First-principles data

Calculations on C3H9SBr in P21/m with r2SCAN+rVV10 yield a C46 of 0.3 GPa.